Simulation summary

hexagonal zinc monosulfide (hexagonal wurtzite as starting point) was studied in DFT (PBE), where its total energy per atom referenced to the zinc-blende (B3) structure equals 2.84 meV/atom.
Within DFT (PBE), wurtzite gallium monoarsenide is found to have a total energy per atom referenced to the zinc-blende (B3) structure of 11.05 meV/atom.